Simulation summary

At the r2SCAN, against HSE06's band edges level, N on the O site in tetragonal Pt2La2O5 in P42/m shows a donor ionisation energy (E_C − E_D) of 2.68 eV, an acceptor transition level relative to the valence band maximum of 1.51 eV, a depth of the deepest CTL from the closest band edge of 1.51 eV, a photon energy at the acceptor emission maximum of 1.26 eV and a classical barrier for nonradiative carrier capture of 0.81 eV. According to r2SCAN+U, CaCu3Ga2Ru2O12 in Pn-3 has a volume per atom of 10.0 Å^3/atom.